DFT results

PBEsol gives NbVSn2S6Se2 [Cm] a total magnetic moment per atom of 0.10 μB per atom.
r2SCAN predicts that Cu2PO4 [P-1] has a mean Cu on-site force constant of 160 N/m, a mean P on-site force constant of 928 N/m and a mean O on-site force constant of 336 N/m.
r²SCAN+rVV10 predicts that YAlO3(100) (Pnma) on top of YFeO3(100) (Pnma) has an interface separation energy of 3.37 J/m^2, a shortest nearest-neighbour distance across the interface of 1.91 Å and an interface dipole of 0.311 eV.
r2SCAN gives La3Zn4Sn2 [C2/m] an Im ε_inter at ħω = 0.5 eV of 36, an Im ε_inter at ħω = 0.75 eV of 31, an Im ε_inter at ħω = 1 eV of 27, an Im ε_inter at ħω = 1.25 eV of 27, an Im ε_inter at ħω = 1.5 eV of 22 and an Im ε_inter at ħω = 2 eV of 19.
r2SCAN gives YNi2In3 [P6/mmm] an unscreened Drude plasma energy of 5.01 eV, a smallest principal Drude plasma energy ħω_p of 4.93 eV, a lowest plasmon energy ħω_pl of 12.85 eV, a solar absorptance of an opaque sample of 44 %, a luminous transmittance of a 10 nm thick film of 25 % and a spectral width of the indefinite-permittivity range of 0.00 eV.
r²SCAN+rVV10 gives Cs6AuI2Br3 [C2/m] a Cs 5p orbital occupancy per atom of 6.0, an occupied Cs 5p band center relative to the valence band maximum of -7.29 eV, an Au 5d orbital occupancy per atom of 10, an occupied Au 5d band center relative to the valence band maximum of -0.94 eV, an I 5p orbital occupancy per atom of 5.7 and an occupied I 5p band center relative to the valence band maximum of -0.79 eV.
r²SCAN+rVV10 predicts that Nb4AlC3(0001) (P63/mmc) on top of AlGaN2(100) (Pmc21) [wurtzite (11-20)] has a shortest nearest-neighbour distance across the interface of 2.21 Å and an interface dipole of 0.401 eV.
r2SCAN predicts that the ScTi2N3(01-14) surface [P-3m1] (remark: on (01−14), next to N and Sc) has a ΔE‡_diss(H2*, r²SCAN) of 0.60 eV, a dissociative adsorption barrier of gas-phase H2 (r2SCAN) of 0.501 eV, a final-state energy for H2 dissociation onto adjacent sites (r2SCAN) of 0.34 eV and a transition-state energy E_TS for dissociative adsorption of H2 (r²SCAN) of 0.50 eV.
r²SCAN+rVV10 predicts that the Ba(110) surface [Im-3m] has an electron work function of 2.46 eV. Experiment gives Ba (bcc, Im-3m) a work function of 2.52 eV.
r2SCAN gives La4Ir [Cmce] an atomic volume of 36.1 Å3/atom.
r2SCAN predicts that AgGaAl4S8 [P-42m] has a hole effective mass m_h* in the (001) plane of 0.88 mₑ.
PBEsol predicts that trigonal BaSi2 [P-3m1] has a D(E) averaged from about 0.4 eV below to about 0.4 eV above E_F of 0.369 states/eV per atom.
HSE06 predicts that aluminum replacing boron next to a boron monovacancy (Al_B–V_B) in hexagonal BN (remark: another spin is within 0.1 eV) has a net magnetic moment of the defect with charge -1 of 0 μ_B.
r2SCAN predicts that NaNb3O8 [Pmmn] has a minimum Nb–O interatomic distance of 1.75 Å and a minimum Na–O interatomic distance of 2.31 Å.
r2SCAN gives LiNi3Si [Cmcm] an absorption cross section per unit volume of a small sphere in water from 400 to 700 nm of 22 μm²/μm³ and an absorption cross section per unit volume of a small sphere in water from 700 to 1350 nm of 6.3 μm²/μm³.
r²SCAN with HSE06 band edges predicts that a magnesium monovacancy (V_Mg) in olivine-type Mg2GeSe4 (Wyckoff position 4c at (0.23, 0.25, 0.5), growth conditions giving the defect its lowest formation energy) (remark: further charges may be stable) has a formation energy with the Fermi level at midgap of 1.18 eV.